Simulation summary

formula & symmetry & functional & remark & result \\
\hline
Au$_{5}$Ag & P-62m, hexagonal & PET-MAD-S 1.6 (machine-learned potential) & - & unit cell volume (6 atoms) 106.9 Å³; volume per atom 17.82 Å³ \\
Ta$_{3}$CoBi & P2$_{1}$/m, monoclinic & r²SCAN & - & unit cell volume (Z = 2) 184.9 Å³ \\
LaCd$_{2}$ & P6/mmm, hexagonal & LDA & - & unit cell volume 74.56 Å³; number of formula units Z 1; volume per atom 24.85 Å³ \\
ordered Cs$_{0.5}$K$_{2.5}$Sb & P3m1, trigonal & LDA & - & unit cell volume (8 atoms) 321.2 Å³ \\
Zr2GeO2 & Cmcm & r²SCAN & - & unit cell volume 601.2 Å³; number of formula units Z 8 \\
HfTi$_{2}$RuO$_{8}$ & Pm, monoclinic & MACE-MPA-0 (machine-learned potential) & - & unit cell volume 136.0 Å³; number of formula units Z 1 \\
dicesium tin hexaiodide double perovskite & - & HSE & - & unit cell volume 1707 Å³; number of formula units Z 4; volume per atom 47.42 Å³ \\
ordered LiBa$_{0.5}$Sr$_{0.25}$Ca$_{0.25}$P & C2/m, monoclinic & HSE & - & unit cell volume (24 atoms) 548.0 Å³; volume per atom 22.83 Å³ \\
CoAl$_{7}$ & P2/m, monoclinic & GGA-PBEsol & - & unit cell volume 118.6 Å³; number of atoms in the cell 8 \\
Ni$_{2}$Rh$_{3}$Cd$_{2}$Zn$_{3}$Al & I4mm, tetragonal & r²SCAN & - & unit cell volume 306.2 Å³; number of atoms in the cell 22 \\
WMo$_{2}$Co$_{2}$ & I4mm, tetragonal & r²SCAN & - & unit cell volume 137.0 Å³; number of formula units Z 2 \\
Ti2Ru3PtAl2 & P4/mmm & HSE12s+SOC & - & unit cell volume (Z = 1) 110.8 Å³ \\
MgGa2SnN4 & Fmm2 & HSE & - & unit cell volume 400.7 Å³; number of atoms in the cell 32; volume per atom 12.52 Å³ \\
ThRhBi & F-43m & GGA-PBE & - & unit cell volume (Z = 4) 316.9 Å³ \\
HfZr$_{2}$Ni$_{4}$Ge$_{2}$Si$_{2}$ & Immm, orthorhombic & SOGGA & - & unit cell volume 310.5 Å³; number of atoms in the cell 22 \\
YTaO$_{4}$ (yttrium orthotantalate) & P-4m2, tetragonal & vdW-DF & - & unit cell volume 72.51 Å³; number of formula units Z 1 \\
Hg$_{2}$BeTe$_{3}$ & Cmc2$_{1}$, orthorhombic & r²SCANh & - & unit cell volume (Z = 4) 722.9 Å³ \\
LaPd5Sn & P4/mmm & r²SCAN & - & unit cell volume (7 atoms) 131.9 Å³ \\
InAl$_{4}$N$_{2}$Sb$_{3}$ & R3m, rhombohedral & GGA-PBEsol & - & unit cell volume (hexagonal axes) 651.8 Å³; number of atoms in the cell 30 \\
TaVS5 & I4mm & GGA-PBE & - & unit cell volume 445.1 Å³; number of atoms in the cell 14 \\
La$_{2}$InFeO$_{6}$ & R-3, rhombohedral & HISS & not the ground state & unit cell volume (hexagonal axes, Z = 3) 386.9 Å³ \\
K2PtTeSe & C2/m & r²SCAN & - & unit cell volume 599.6 Å³; number of atoms in the cell 20 \\
Hf$_{3}$Ti$_{2}$In$_{3}$ & P6$_{3}$/mcm, hexagonal & PET-OMat-S (machine-learned potential) & - & unit cell volume (16 atoms) 334.8 Å³; volume per atom 20.93 Å³ \\
face-centered cubic elemental antimony & - & r²SCAN & - & unit cell volume 108.2 Å³; number of atoms in the cell 4 \\
V3Si2 & P4/mbm & LDA & - & unit cell volume (Z = 2) 125.8 Å³; volume per atom 12.58 Å³ \\
monoclinic tungsten(IV) oxide & - & GGA-PBE & - & unit cell volume 136.0 Å³; number of atoms in the cell 12; volume per atom 11.33 Å³ \\
Ba$_{2}$Sr$_{2}$SiGeS$_{8}$ & Pm, monoclinic & HSE & - & unit cell volume 370.5 Å³; number of formula units Z 1 \\
TaVNb$_{2}$O$_{10}$ & Cm, monoclinic & r²SCAN & - & unit cell volume 371.3 Å³; number of formula units Z 2 \\
TiVMoRu & F-43m & r²SCAN & - & unit cell volume (16 atoms) 229.0 Å³; volume per atom 14.32 Å³ \\
cubic CsO$_{4}$Cl & - & GGA-PBE & - & unit cell volume (Z = 4) 528.5 Å³ \\
VFe4B8 & Immm & r²SCAN & - & unit cell volume 203.3 Å³; number of atoms in the cell 26; volume per atom 7.820 Å³ \\
Li2BaGeS4 & I-42m & HSEsol & - & unit cell volume 349.1 Å³; number of atoms in the cell 16 \\